DFT results

LiMgH3 (lithium magnesium hydride) in R3c (+2.25% shear strain between [11-20] and [1-100]) was studied in DFT-PBEsol, where its wavenumber of the lowest-lying optical phonon at the Brillouin zone centre (negative if imaginary) equals 198.8 1/cm, its mean electronic dielectric constant ε∞ equals 4.185 and its long-wavelength index of refraction (isotropic average) equals 2.046.
Within DFT-r2SCAN, Ti6O (titanium oxide) in P-31m (+2% uniaxial strain along [11-20]) is found to have a wavenumber of the lowest-lying optical phonon at the Brillouin zone centre (negative if imaginary) of 152.7 1/cm.